{"compound": "Sr10As5ClBr4", "space_group": "R-3m", "method": "DFT-PBEsol", "unit cell volume (hexagonal axes, 60 atoms) [Å³]": 1900}
{"compound": "Pb4Se3S", "space_group": "Pm-3m", "method": "DFT-PBE", "unit cell volume [Å³]": 235.2, "number of atoms in the cell": 8, "volume per atom [Å³]": 29.40}
{"compound": "Zr6Co23", "space_group": "Fm-3m, no. 225", "method": "DFT (r2SCAN)", "unit cell volume (Z = 4) [Å³]": 1514}
{"compound": "Pb2V2O5(SeO3)2", "space_group": "P-1", "method": "revPBE", "unit cell volume [Å³]": 545.0, "number of formula units Z": 2}
{"compound": "MgTeO4", "space_group": "P21/c, no. 14", "method": "r2SCAN+rVV10", "unit cell volume (12 atoms) [Å³]": 132.6, "volume per atom [Å³]": 11.05}
{"compound": "Sc2NbMoC4", "space_group": "R-3m, no. 166", "method": "DFT (r2SCAN)", "unit cell volume (hexagonal axes) [Å³]": 274.3, "number of atoms in the cell": 24}
{"compound": "LiCu3Al4O8", "space_group": "C2, no. 5", "method": "DFT-PBEsol", "unit cell volume [Å³]": 360.2, "number of atoms in the cell": 32}
{"compound": "BaSrTa2O7", "space_group": "Immm, no. 71", "method": "hybrid DFT (HSE06)", "unit cell volume (Z = 4) [Å³]": 634.0}
{"compound": "Ni2SiO4 spinel", "method": "PET-OMat-S (machine-learned potential)", "unit cell volume [Å³]": 535.6, "number of formula units Z": 8, "volume per atom [Å³]": 9.564}
{"compound": "LiPtH2", "space_group": "P4/mmm, no. 123", "method": "DFT (r2SCAN)", "unit cell volume (Z = 1) [Å³]": 35.12}
{"compound": "MgIn2S4", "space_group": "P-3m1, no. 164", "method": "DFT (r2SCAN)", "unit cell volume (7 atoms) [Å³]": 170.5}
{"compound": "WRh2Al3", "space_group": "P4/mmm, no. 123", "method": "hybrid DFT (HSE06)", "unit cell volume (6 atoms) [Å³]": 82.54}